Simulation summary

* indium gallium aluminum selenide (In₂GaAlSe₆) in P6̄m2: PBEsol cell volume V 243.0 Å³, number of formula units Z 1, volume per atom 24.30 Å³
* MgLa2CoCd in P4/mmm: PBEsol cell volume V (Z = 1) 131.7 Å³, volume per atom 26.34 Å³
* Pb₅Si₂C in P3m1: HSE06 cell volume V (Z = 1) 220.8 Å³
* Y₆Pd₂LiHg₃ intermetallic in I4mm: GAM cell volume V (Z = 2) 611.5 Å³